Computed values

DFT (PBEsol) gives body-centered cubic sodium (shear strain of +1.12% between the [110] and [001] directions) (remark: doubtful) a mean nearest-neighbour (NN) spacing of 3.594 Å, a shortest Na–neighbor distance in the first coordination shell of 3.594 Å and a maximum first-shell bond length around sodium of 3.632 Å. DFT (PBEsol) predicts that orthorhombic TaTiGe₂Si₂ (F222) (using the HfTiGe₂Si₂ cell parameters) has a mean nearest-neighbour (NN) spacing of 2.611 Å and a Ta-site bond length averaged over the 10 nearest neighbours of 2.779 Å. DFT (PBEsol) gives a monoclinic B₃AlP₂As₂(010) slab (Cm) (slab thickness = 3.4 Å) a mean nearest-neighbour (NN) spacing of 1.956 Å, a film thickness measured between the outermost atomic centers of 2.739 Å and a minimum interatomic distance of 1.841 Å. DFT (PBE) predicts that a tetragonal lanthanum manganese germanide LaMn₂Ge₂(101) slab (I4/mmm) (slab thickness = 3.8 Å) has a mean nearest-neighbour (NN) spacing of 2.561 Å, a film thickness measured between the outermost atomic centers of 2.878 Å and a minimum interatomic distance of 2.422 Å. DFT (PBEsol) predicts that InGaP2 (P3m1) (on the lattice of InAlP2) has a mean nearest-neighbour (NN) spacing of 2.409 Å and a Ga-site bond length averaged over the 4 nearest neighbours of 2.406 Å. DFT (PBE) predicts that the (110) surface of MoPt2-type VPt2 (Immm) (8.9 Å film) has a mean nearest-neighbour (NN) spacing of 2.617 Å, a film thickness measured between the outermost atomic centers of 6.662 Å and a minimum interatomic distance of 2.599 Å. DFT (PBEsol) predicts that orthorhombic intermetallic ZnCu (Pmma) (using the AlCu cell parameters) has a mean nearest-neighbour (NN) spacing of 2.579 Å and a Zn-site bond length averaged over the 12 nearest neighbours of 2.643 Å. DFT (PBEsol) predicts that trigonal strontium gallium tin hydride SrGaSnH (P3m1) (using the BaGaSnH cell parameters) has a mean nearest-neighbour (NN) spacing of 2.211 Å and a Sr-site bond length averaged over the 3 nearest neighbours of 2.638 Å. DFT (PBEsol) gives cubic intermetallic K₃Li (Fm-3m) (remark: doubtful) a mean nearest-neighbour (NN) spacing of 4.168 Å, a unit cell dimension a of 9.627 Å, a mean interatomic distance between potassium and its 8 nearest neighbouring atoms of 4.168 Å and a mean interatomic distance between lithium and its 8 nearest neighbouring atoms of 4.168 Å. DFT (PBE) gives the (100) surface of Mo2CoS4 (C2/m) (5.6 Å film) a mean nearest-neighbour (NN) spacing of 2.214 Å, a film thickness measured between the outermost atomic centers of 4.670 Å and a minimum interatomic distance of 2.183 Å. DFT (PBEsol) gives rhombohedral rubidium yttrium sulfide RbYS₂ (R-3m) ((0001) in-plane biaxial strain of -3%, no out-of-plane cell relaxation) a mean nearest-neighbour (NN) spacing of 2.827 Å, a shortest S–neighbor distance in the first coordination shell of 2.703 Å and a maximum first-shell bond length around sulfur of 2.703 Å. DFT (PBEsol) gives Cr3Si-type Mo₃Al (using the Mo₃Si cell parameters) a mean nearest-neighbour (NN) spacing of 2.503 Å and an Al-site bond length averaged over the 12 nearest neighbours of 2.718 Å. DFT (PBEsol) predicts that the (110) surface of zinc-blende GaP (F-43m) (7.7 Å film) has a mean nearest-neighbour (NN) spacing of 2.330 Å, a film thickness measured between the outermost atomic centers of 6.212 Å and a minimum interatomic distance of 2.317 Å. rev-vdW-DF2 gives a 2D sheet of monoclinic CdSnI₃Br (Cm) (2L) a mean nearest-neighbour (NN) spacing of 2.965 Å, a thickness between the outermost atoms of 10.61 Å and an average spacing between adjacent layers of 6.862 Å. DFT (r2SCAN) gives cubic Rb2GeF6 (Fm-3m) a mean nearest-neighbour (NN) spacing of 2.080 Å and a Ge-site bond length averaged over the 6 nearest neighbours of 1.812 Å. DFT (PBEsol) gives a rhombohedral silver(0001) slab (R-3m) (slab thickness = 14.2 Å) a mean nearest-neighbour (NN) spacing of 2.850 Å, a film thickness measured between the outermost atomic centers of 11.75 Å and a minimum interatomic distance of 2.850 Å. DFT (PBEsol) predicts that wurtzite zinc sulfide (P6₃mc) (+1% [0001] uniaxial strain, lateral dimensions fixed) has a mean nearest-neighbour (NN) spacing of 2.323 Å, a shortest Zn–neighbor distance in the first coordination shell of 2.323 Å and a maximum first-shell bond length around zinc of 2.333 Å. DFT (PBEsol) predicts that rhombohedral scandium borate (R-3c) (using the LuBO₃ cell parameters) has a mean nearest-neighbour (NN) spacing of 1.567 Å and a Sc-site bond length averaged over the 6 nearest neighbours of 2.220 Å. DFT (PBEsol) predicts that ε-titanium hydride (I4/mmm) (shear strain of +2.25% between the [001] and [110] directions) has a mean nearest-neighbour (NN) spacing of 1.891 Å, a shortest Ti–neighbor distance in the first coordination shell of 1.891 Å and a maximum first-shell bond length around titanium of 1.900 Å. DFT (PBEsol) predicts that cubic cadmium telluride ((110) in-plane biaxial strain of -1.5%, no out-of-plane cell relaxation) has a mean nearest-neighbour (NN) spacing of 2.785 Å, a shortest Cd–neighbor distance in the first coordination shell of 2.785 Å and a maximum first-shell bond length around cadmium of 2.789 Å. DFT (PBEsol) gives a trigonal Al₃P₂As(11-20) slab (P3m1) (slab thickness = 3.9 Å) a mean nearest-neighbour (NN) spacing of 2.317 Å, a film thickness measured between the outermost atomic centers of 2.591 Å and a minimum interatomic distance of 2.294 Å. DFT (r2SCAN) gives AuI (F-43m) (remark: doubtful) a mean nearest-neighbour (NN) spacing of 2.795 Å, a unit cell dimension a of 6.455 Å and an Au-site bond length averaged over the 4 nearest neighbours of 2.795 Å. DFT (PBEsol) gives a (110) thin film of lead selenide (≈9 Å thick, Pb → Ge substitution at the outermost Pb sites) a mean nearest-neighbour (NN) spacing of 2.733 Å, a thickness between the outermost atoms of 6.167 Å and a distance from a substituent to the closest unsubstituted atom of the slab of 2.639 Å. DFT (PBEsol) gives SrSe (Fm-3m) (on the lattice of SrS) a mean nearest-neighbour (NN) spacing of 2.984 Å and a Se-site bond length averaged over the 6 nearest neighbours of 2.984 Å. DFT (PBE) gives a NaCl-type yttrium monosulfide(001) slab (slab thickness = 8.3 Å) a mean nearest-neighbour (NN) spacing of 2.677 Å, a film thickness measured between the outermost atomic centers of 5.891 Å and a minimum interatomic distance of 2.574 Å. DFT (PBEsol) gives an orthorhombic hafnium molybdenum nitride HfMoN₂(100) slab (Pnnm) (slab thickness = 5.0 Å) a mean nearest-neighbour (NN) spacing of 2.100 Å, a film thickness measured between the outermost atomic centers of 3.733 Å and a minimum interatomic distance of 2.072 Å. DFT (PBE) gives an orthorhombic scandium aluminum nitride Sc₂AlN₃(001) slab (Immm) (slab thickness = 18.5 Å) a mean nearest-neighbour (NN) spacing of 2.109 Å, a film thickness measured between the outermost atomic centers of 16.71 Å and a minimum interatomic distance of 1.975 Å. DFT (PBEsol) gives orthorhombic Sn₃GeSi₂N₈ (Imm2) (shear strain of +3.38% between the [001] and [010] directions) a mean nearest-neighbour (NN) spacing of 1.947 Å, a shortest Sn–neighbor distance in the first coordination shell of 2.015 Å and a maximum first-shell bond length around tin of 2.167 Å. DFT (r2SCAN) predicts that beta-cristobalite SiO2 (I-42d) (-4.5% biaxial strain in the (110) plane, other dimensions held) has a mean nearest-neighbour (NN) spacing of 1.611 Å, a shortest O–neighbor distance in the first coordination shell of 1.611 Å and a maximum first-shell bond length around oxygen of 1.611 Å. DFT (PBEsol) predicts that Ga3NP2 (I-4m2) (+1.5% biaxial strain in the (001) plane, other dimensions held) has a mean nearest-neighbour (NN) spacing of 2.207 Å, a shortest N–neighbor distance in the first coordination shell of 2.090 Å and a maximum first-shell bond length around nitrogen of 2.090 Å. DFT (PBEsol) predicts that tetragonal zirconium silicon selenide (P4/nmm) (remark: doubtful) has a mean nearest-neighbour (NN) spacing of 2.671 Å and a lattice constant c of 8.405 Å. In the lab, ZrSiSe (P4/nmm) shows c = 8.365 Å (tetragonal). DFT (PBE) predicts that a trigonal intermetallic V₂Mn(0001) slab (P-3m1) (slab thickness = 5.2 Å) (remark: doubtful) has a mean nearest-neighbour (NN) spacing of 2.404 Å, a film thickness measured between the outermost atomic centers of 3.958 Å and a minimum interatomic distance of 2.314 Å.